Pd3In2Bi2 (#166) / r2SCAN+rVV10 / orbital-resolved DOS at EF for Pd 4d (eV⁻¹ per Pd atom) 0.23 / orbital-resolved DOS at EF for In 5s (eV⁻¹ per In atom) 0.069 / orbital-resolved DOS at EF for In 5p (eV⁻¹ per In atom) 0.27 / orbital-resolved DOS at EF for Bi 6s (eV⁻¹ per Bi atom) 0.045 / orbital-resolved DOS at EF for Bi 6p (eV⁻¹ per Bi atom) 0.58
La2Co3Ga (#69) / r2SCAN / orbital-resolved DOS at EF for La 5d (eV⁻¹ per La atom) 0.49 / orbital-resolved DOS at EF for La 4f (eV⁻¹ per La atom) 0.070 / orbital-resolved DOS at EF for Co 3d (eV⁻¹ per Co atom) 0.54 / orbital-resolved DOS at EF for Ga 4s (eV⁻¹ per Ga atom) 0.047 / orbital-resolved DOS at EF for Ga 4p (eV⁻¹ per Ga atom) 0.57